{"formula": "Pt2Hf2Ca", "sg": "I4/mmm", "xc": "r²SCAN", "states at Fermi level with spin-orbit coupling [per eV per atom]": 0.36, "cohesive energy with spin-orbit coupling [eV/atom]": 5.83}
{"formula": "PtRu3", "sg": "P-6m2", "xc": "r²SCAN", "states at Fermi level with spin-orbit coupling [per eV per atom]": 0.77, "cohesive energy with spin-orbit coupling [eV/atom]": 5.86}
{"formula": "CaBe2Ge2-type Pt2SrAs2", "xc": "r²SCAN", "states at Fermi level with spin-orbit coupling [per eV per atom]": 0.59}
{"formula": "In3ZrHf2", "sg": "Cmmm", "xc": "r²SCAN", "states at Fermi level with spin-orbit coupling [per eV per atom]": 0.57}